DFT results

Within r2SCAN meta-GGA, rhombohedral ErMo6S8 (space group R-3, no. 148) is found to have a CIELAB lightness of 74, an a* (CIELAB colour) of -1, a CIELAB b* (+ yellow, − blue) of 7 and a CIELAB chroma C* of 7.

tetragonal CaNiRhP2 (space group I4/mmm, no. 139) was studied in r2SCAN meta-GGA, where its CIELAB lightness equals 77, its a* (CIELAB colour) equals 3, its CIELAB b* (+ yellow, − blue) equals 6 and its CIELAB chroma C* equals 7.

Within r2SCAN meta-GGA, Y4PdGe8 (space group Pmm2) is found to have a CIELAB lightness of 77, an a* (CIELAB colour) of 0.00, a CIELAB b* (+ yellow, − blue) of 2 and a CIELAB chroma C* of 2.

tetragonal TbMnSi (space group P4/nmm, no. 129) was studied in r2SCAN meta-GGA, where its CIELAB lightness equals 75, its a* (CIELAB colour) equals 1, its CIELAB b* (+ yellow, − blue) equals 4 and its CIELAB chroma C* equals 4.